First-principles data

According to Boltzmann equation in the hybrid HSE06, Pb2CoTeO6 (P21/c) (temperature: 300) has a mean width of the phonons, as a share of their frequency, at 300 K by the Boltzmann equation in HSE06 of 18.98 %.
According to Boltzmann equation in the hybrid HSE06, scheelite-type KTcO4 has a mean width of the phonons, as a share of their frequency, at 300 K by the Boltzmann equation in HSE06 of 13.03 %.